DFT results

[GGA-PBEsol] corundum-type Ti₂O₃, (112̄0) surface, 7.6 Å film: mean density of states in a window of roughly ±0.2 eV centred on EF = 0.428 states/eV per atom
[GGA-PBEsol] Pd₅Fe₄ in I4/mmm: mean density of states in a window of roughly ±0.2 eV centred on EF = 1.026 states/eV per atom, spin polarization near the Fermi level = -62.21 %, largest single-site spin moment (m_max) = 2.936 μB
[GGA-PBEsol] Sn₄Ge₃Si₃ in Imm2: mean density of states in a window of roughly ±0.2 eV centred on EF = 0.068 states/eV per atom
[GGA-PBEsol] Nb3Au in Pm-3n, +1% biaxial strain in the (110) plane: mean density of states in a window of roughly ±0.2 eV centred on EF = 1.401 states/eV per atom, E(ε) − E(0) = 3.037 meV atom⁻¹, average in-plane stress (tensile positive) = 2.764 GPa
[HSE] TlRh₇ in Fm3̄m (remark: doubtful: the k-mesh, or the interpolation on it, may be too coarse): mean density of states in a window of roughly ±0.2 eV centred on EF = 0.807 states/eV per atom
[GGA-PBEsol] VLaO₃ in Imma, on the lattice of LaCrO3: mean density of states in a window of roughly ±0.2 eV centred on EF = 0.721 states/eV per atom, largest single-site spin moment (m_max) = 1.055 μB; vs experiment: unstrained VLaO3 (distorted perovskite): ordered moment 1.3 μB (for V, 4.2 K, neutron diffraction)
[HSE] SnAu₄ in I4/m: mean density of states in a window of roughly ±0.2 eV centred on EF = 0.255 states/eV per atom
[HISS] Ga₃Ni₂RhZr₃ in P6̄2m, (101̄0) surface, 6.0 Å film: mean density of states in a window of roughly ±0.2 eV centred on EF = 0.696 states/eV per atom